Computed values

We ran PBE on Sc2O3 (Immm) and found that its conventional cell volume is 127.7 Å³ and its number of atoms in the cell is 10.

We ran PBEsol on ZrSi3O8 (Cmmm) and found that its conventional cell volume (24 atoms) is 218.3 Å³.

When B2 ScPd is calculated with r²SCAN, the conventional cell volume is 35.90 Å³ and the number of atoms in the cell is 2.

We ran SevenNet-l3i5 (machine-learned potential) on InGa4Sb5 (R3m) and found that its conventional cell volume (hexagonal axes, 30 atoms) is 933.5 Å³.

We ran LDA on AlB2As2Sb (Imm2) and found that its conventional cell volume (Z = 2) is 210.5 Å³.

We ran revPBE on cubic CsO4Cl (F-43m) and found that its conventional cell volume is 556.1 Å³ and its number of formula units Z is 4.

We ran PBEsol on Ga6N5As (P3m1) and found that its conventional cell volume is 154.2 Å³ and its number of formula units Z is 1.

When ZrNbMoS5 (P3m1) is calculated with r2SCAN+rVV10, the conventional cell volume (8 atoms) is 149.4 Å³.

We ran PBEsol on orthorhombic ZnSnN2 (Pna2_1) and found that its conventional cell volume is 214.1 Å³ and its number of atoms in the cell is 16.

When Nd2Cu2Hg (P4/mbm) is calculated with r²SCAN, the conventional cell volume (Z = 2) is 224.7 Å³.

When Lu5In (P4/mmm) is calculated with PBEsol, the conventional cell volume (6 atoms) is 157.6 Å³.

When Zr2NbCN2 (Pm) is calculated with PBEsol, the conventional cell volume is 75.14 Å³ and the number of formula units Z is 1.